DFT results

We ran DFT-PBEsol on TaNbB2 (P-6m2, hexagonal) and found that its conventional cell volume is 57.41 Å³ and its number of formula units Z is 1.